Calculated properties

Formula  Space group  Method  Result
NaLiBi2O6  #2  HSE06  cell volume V 271.6 Å³; number of atoms in the cell 20
Bi-I  -  PBE  unit cell volume (hexagonal axes) 221.1 Å³; number of atoms in the cell 6